Task: estimate the hybrid DFT (HSE06) result for PbGeF6 [R-3].
Answer: calculated lowest direct bandgap 6.94 eV, calculated E_g (with SOC) 6.40 eV and calculated spin-orbit-corrected direct band-gap energy 6.51 eV

Q: What does r2SCAN+U give for Li2Co(CO3)2 [P21/c, #14]?
A: The calculated VBM–CBM gap is 3.6 eV.

Q: What does r2SCAN with HSE06 band edges give for N(O) in Sr6Y2Al4O15 [C2, #5] (on the 2a site, fractional coordinates 0, 0.5, 0)?
A: The ZPL of the conduction-band-to-defect transition (initial charge state 0) is 3.38 eV, the Franck–Condon shift for electron capture at charge 0 is 1.33 eV, the avg. phonon energy (e⁻ capture at q = 0) is 60 meV, the lower limit on the Huang–Rhys factor for electron capture by a center of charge 0 is 22.3 and the E_em (radiative e⁻ capture, initial charge 0) is 2.05 eV.

Task: estimate the DFT (r2SCAN) result for SrCuCrS3 [Cmcm, #63].
Answer: root mean square displacement (RMSD) of Sr along the crystallographic a axis at 298 K 0.082 angstrom, u_rms(Sr) along b at 298 K 0.092 angstrom, u_rms of Sr along c at 298 K 0.120 angstrom, root mean square displacement (RMSD) of Cu along the crystallographic a axis at 298 K 0.103 angstrom, u_rms(Cu) along b at 298 K 0.103 angstrom and u_rms of Cu along c at 298 K 0.101 angstrom

Q: What does r2SCAN+rVV10 give for Ta2Sb5S12 [C2/m]?
A: The electric field gradient (EFG) V_zz at tantalum nuclei is -12.4 ×10²¹ V/m², the EFG asymmetry (Ta) is 0.84, the absolute value of the nuclear quadrupole coupling constant of tantalum is 950 MHz and the highest ν_NQR(Ta) is 188 MHz.

Q: What does DFT (r2SCAN) give for Co4Al3Si [Im-3m]?
A: The V/N is 11 Å3/atom.

Q: What does r2SCAN+rVV10 shifted to the HSE06 gap give for K3CeDy3Se8 [R-3m, #166]?
A: The ordinary refractive index at 589 nm is 2.66 and the refractive index at 589 nm for light polarized along c is 2.27.

Task: estimate the hybrid DFT (HSE06) result for beta-cadmium diphosphide [P43212, #96].
Answer: hole Fermi surface complexity factor (HSE06) 2.9, HSE06 hole effective mass along the lightest direction 0.61 m0, largest eigenvalue of the HSE06 hole effective mass tensor 1.17 m0, minimum vertical separation between the two highest valence bands near the VBM (HSE06) 0.13 eV, assured p-type complexity factor at the HSE06 level 2.9 and assured HSE06 hole DOS effective mass 1.83 m0

Q: What does DFT (r2SCAN) give for Ca2GeSe4 [Pnma, #62]?
A: The elastic shear modulus is 16 GPa and the Young's modulus is 41 GPa.

Q: What does r2SCAN+U give for Cu2NiSiO5 [C2/m, #12]?
A: The per-axis rms displacement of Cu atoms from equilibrium at 298 K is 0.085 angstrom, the per-axis rms displacement of Ni atoms from equilibrium at 298 K is 0.075 angstrom, the per-axis rms displacement of Si atoms from equilibrium at 298 K is 0.067 angstrom and the per-axis rms displacement of O atoms from equilibrium at 298 K is 0.081 angstrom.

Q: What does PBEsol+SOC give for TaW3 [P4/mmm]?
A: The unscreened plasma energy ħω_pl is 6.6 eV, the rms Fermi velocity is 0.83 ×10⁶ m/s, the logarithmic moment ω_ln of the Eliashberg function is 18 meV, the root-mean-square phonon energy ħω_2 weighted by electron–phonon coupling is 20 meV, the Eliashberg function moment 2∫ω α²F(ω) dω is 72 meV² and the energy below which phonons contribute 50% of the EPC constant λ is 20 meV.

Task: estimate the DFT (r2SCAN) result for SrPt2In5 [Immm, #71].
Answer: elastic shear modulus 32.8 GPa, Young's modulus 85.6 GPa, Poisson coefficient 0.30, mass density 9.25 g/cm3, bulk modulus B 71.3 GPa and A^U 0.17

Task: estimate the DFT (r2SCAN) result for SrLaCuRuO6 [Pc, #7].
Answer: energy offset ΔE to the next same-spin valence band 0.00 eV

Q: What does r2SCAN with HSE06 band edges give for Li(Sr) in paracelsian-type SrGa2Si2O8 (remark: further charges may be stable)?
A: The unpaired-spin count for q = 0 is 1 and the unpaired-spin count for q = -1 is 0.00.

Q: What does DFT (r2SCAN) give for Nb4Si [R-3, #148]?
A: The net magnetic moment μ is 0.0 μB/atom.

Task: estimate the DFT (r2SCAN) result for Sc4PdAu2Zn [R-3m].
Answer: N_3d(E_F) of Sc in states/(eV·Sc atom) 0.77, N_4d(E_F) of Pd in states/(eV·Pd atom) 0.15, N_5d(E_F) of Au in states/(eV·Au atom) 0.087 and N_3d(E_F) of Zn in states/(eV·Zn atom) 0.013

Task: estimate the DFT (r2SCAN) result for Ba6Au5Sn [Immm, #71].
Answer: N_5d(E_F) of Ba in states/(eV·Ba atom) 0.90, N_5d(E_F) of Au in states/(eV·Au atom) 0.053, N_5s(E_F) of Sn in states/(eV·Sn atom) 0.029 and N_5p(E_F) of Sn in states/(eV·Sn atom) 0.61

Task: estimate the DFT (r2SCAN) result for Cr3N2 [R-3m].
Answer: lowest zone-centre optic mode frequency (negative when imaginary) 160.0 cm-1

Task: estimate the DFT-PBEsol result for the Ga2Al2NP3 (0 1 0) surface [Cm, #8] (5.5 Å thick film).
Answer: E_vac − E_VBM 5.3 eV

Q: What does DFT (r2SCAN) give for SrCu4Al8 [I4/mmm, #139]?
A: The interband imaginary permittivity ε″ at 3 eV is 18 and the interband imaginary permittivity ε″ at 5 eV is 5.7.

Q: What does r2SCAN+rVV10 give for Ra3MnThS6 [R-3c, #167]?
A: The convex hull distance ΔE_hull is 0.0 meV/atom, the cohesive energy is 5.18 eV per atom, the mass density is 6.23 g/cm3 and the energy of formation including the spin-orbit interaction is -2.149 eV per atom.

Task: estimate the DFT (r2SCAN) result for MoCuAl [I4mm, #107].
Answer: V/N 14 Å3/atom

Task: estimate the DFT-PBEsol result for TlZnInCl6 [P312].
Answer: bulk modulus B_0 22 GPa

Task: estimate the DFT (r2SCAN) result for Ni9Al2Sn [P4/mmm, #123].
Answer: interband imaginary permittivity ε″ at 3 eV 8.7 and interband imaginary permittivity ε″ at 5 eV 7.6

Q: What does DFT (r2SCAN) give for AgCu2F4 [C2/c]?
A: The calculated energy gap for the semiconducting spin direction is 1.11 eV.

Task: estimate the DFT (r2SCAN) result for Tl2BaP4O12 [I-4, #82].
Answer: hole effective mass in the ab plane 1.8 m0 and c-axis hole effective mass 2.6 m0

Task: estimate the rVV10 result for WTiMo2Se8 [Imm2, #44].
Answer: density of electronic states g(E) within roughly 0.4 eV on either side of the Fermi level 0.366 states/eV per atom

Q: What does MACE-MPA-0 (machine-learned potential) give for TaNb2Ru8Co [Cm, #8]?
A: The G_H is 102.1 GPa, the Young's modulus E in the Hill approximation is 270.5 GPa, the Poisson's ratio ν_H in the Hill approximation is 0.325, the polycrystalline longitudinal elastic wave velocity v_l is 5.826 km s⁻¹, the transverse wave speed c_T in a polycrystalline solid is 2.967 km s⁻¹ and the Debye temperature from elastic constants is 403.8 K.

Q: What does DFT (r2SCAN) give for sodium aluminum molybdate [C2/c, #15]?
A: The elastic stiffness C11 is 145 GPa, the elastic stiffness C12 is 40.6 GPa, the elastic stiffness C13 is 26.4 GPa, the elastic stiffness C22 is 65.5 GPa, the elastic stiffness C23 is 33.6 GPa and the elastic stiffness C33 is 44.4 GPa.

Q: What does DFT (r2SCAN) give for the V2W2Mo3 (0 0 1) surface [C2/m, #12] (Mo termination above V)?
A: The WF is 3.4 eV.

Task: estimate the DFT (r2SCAN) result for Ba2Ag(BO3)2 [C2/m, #12].
Answer: B/G ratio 2.51, longitudinal sound velocity 4.45 km s⁻¹, transverse elastic wave velocity v_t 2.27 km s⁻¹, Debye velocity 2.54 km s⁻¹, Debye characteristic temperature 312 K and κ_L,min 0.85 W m-1 K-1

Task: estimate the r2SCAN+SOC result for p-type conduction in BeGeN2 [Pna21, #33].
Answer: (S²σ/τ)_max at T = 300 K 13 ×10¹⁰ W/(m K² s), (S²σ/τ)_max at T = 600 K 38 ×10¹⁰ W/(m K² s) and (S²σ/τ)_max at T = 900 K 65 ×10¹⁰ W/(m K² s)